Computed values

yttrium gold oxide (Y3AuO) (space group Pnma) (temperature: 300) was studied in r2SCAN+rVV10, where its share of the heat-carrying phonons' scattering that is by four-phonon collisions at 300 K by the Boltzmann equation in r2SCAN equals 5.2 % and its free path beyond which half of the heat is carried at 300 K by the Boltzmann equation in r2SCAN equals 39.2 nm.

Within HSE06 hybrid DFT, lanthanum yttrium oxide (La2YO3) (space group P-3m1) (+2.4% biaxial strain in the (0001) plane) is found to have a theoretical band gap of 0.0 eV.

intermetallic Nb2Pt (space group P4_2/mnm) was studied in r2SCAN meta-GGA, where its nearest neighbours (Nb–Nb) equals 2.54 Å and its nearest neighbours (Pt–Pt) equals 2.72 Å.

A thin (100)-oriented layer of intermetallic WPt2Ni (about 10 Å thick ({110} on the underlying tetragonal axes), with Mn for the outermost Ni) was studied in r2SCAN meta-GGA, where its density of states within about 0.2 eV of the Fermi level equals 0.689 states/eV per atom, its spin polarisation near the Fermi level equals -8.67 % and its largest spin moment on one atom equals 4.425 μB.

Within r2SCAN with the coupling to phonons, intermetallic Sr2Ag5Al5 (space group Pmmm) is found to have a Sommerfeld coefficient γ in r2SCAN, with any correction for spin-orbit coupling of 14.85 mJ/(mol K²).

Within r2SCAN meta-GGA, Cu2AmO2(PO4)2 (space group C2/m) is found to have an electron effective mass of 19.00 electron masses.

Within r2SCAN meta-GGA, aluminium nitride (AlN) is found to have a lattice thermal conductivity along a at 300 K by the Boltzmann equation in r2SCAN of 341.75 W/(m K), a lattice thermal conductivity along b at 300 K by the Boltzmann equation in r2SCAN of 341.75 W/(m K), a lattice thermal conductivity along c at 300 K by the Boltzmann equation in r2SCAN of 308.63 W/(m K), a free path beyond which half of the heat is carried at 300 K by the Boltzmann equation in r2SCAN of 262.0 nm, a mean lattice thermal conductivity with one isotope of each element at 300 K by the Boltzmann equation in r2SCAN of 331.04 W/(m K) and a share of the heat-carrying phonons' scattering that is by four-phonon collisions at 300 K by the Boltzmann equation in r2SCAN of 2.0 %. In experiments on it, the thermal conductivity is 285 W/(m K) (300 K) and the thermal conductivity is 180 W/(m K) (substrate ceramic).

magnesium manganese iodide (MgMnI4) (space group R-3m) was studied in r2SCAN+U+rVV10, where its hole mass (in the ab plane) equals 1.3 m_e.

Within MS2, yttrium scandium indium nitride (YScInN3) (space group I4mm) (-0.8% biaxial strain in the (001) plane) is found to have a theoretical smallest direct gap of 0.985 eV.

Within r2SCAN meta-GGA, intermetallic Ti2Pd2GaBi (space group I-42d) is found to have a bulk over shear modulus of 2.72, a longitudinal sound speed of 4.66 km/s, a transverse sound speed of 2.31 km/s, a mean sound speed of 2.60 km/s, a Debye temperature of 289 K and a minimum lattice thermal conductivity of 0.72 W/(m K).

intermetallic Ru2Pd8Ga (space group C2/m) was studied in DFT (PBEsol), where its density of states within about 0.4 eV of the Fermi level equals 1.113 states/eV per atom.

Within r2SCAN meta-GGA, intermetallic Sr2IrPd3Sn4 (space group P-4m2) is found to have a permittivity at 633 nm (ε1) of -9.6 and a permittivity at 633 nm (ε2) of 11.